Simulation summary

r2SCAN+rVV10 run on K2LaPuS4 (potassium lanthanum plutonium sulfide) in P2/m finished: conventional cell volume (Z = 1) = 222.1 Å³
r2SCAN-L run on Sc3AlO (scandium aluminum oxide) in Pm-3m finished: conventional cell volume (5 atoms) = 83.19 Å³
PBE run on Pb3SSe2 in P-3m1 finished: conventional cell volume = 173.5 Å³, number of atoms in the cell = 6, volume per atom = 28.92 Å³
mBEEF run on CoMg4 in Pm-3m finished: conventional cell volume (5 atoms) = 108.2 Å³
SevenNet-l3i5 (machine-learned potential) run on ThCr2Si2-type Ru2BaAs2 in I4/mmm finished: conventional cell volume = 219.2 Å³, number of atoms in the cell = 10
r2SCAN run on intermetallic Au3In4Sn2 in P3m1 finished: conventional cell volume = 218.1 Å³, number of atoms in the cell = 9
revTPSS run on orthorhombic perovskite HfSrO3 in Pnma finished: conventional cell volume = 274.6 Å³, number of atoms in the cell = 20
rev-vdW-DF2 run on ZnHgS2 (zinc mercury sulfide) in P21/m finished: conventional cell volume = 188.5 Å³, number of formula units Z = 2
PBEsol run on FeAs4 in C2/m finished: conventional cell volume = 177.7 Å³, number of atoms in the cell = 10
r2SCANh run on WZnNF5 in P4 finished: conventional cell volume (Z = 1) = 119.2 Å³, volume per atom = 14.90 Å³
AM05 run on titanite-type CaSi2O5 in C2/c finished: conventional cell volume (32 atoms) = 323.9 Å³
r2SCAN run on calcite-type ScBO3 in R-3c finished: conventional cell volume (hexagonal axes) = 302.5 Å³, number of atoms in the cell = 30